Simulation summary

GaAl2As3 [Cc], Al vacancy, site 4a at 0.5 0.08 0.5, in the growth that favours it most by r²SCAN with HSE06 band edges (remark: further charges may be stable) => E_f(q = +1, EF = E_VBM) 2.55 eV, E_f(q = 0, EF = E_VBM) 3.68 eV, E_f(q = -1, EF = E_VBM) 3.86 eV, E_f(q = -2, EF = E_VBM) 4.64 eV, E_f(q = -3, EF = E_VBM) 5.93 eV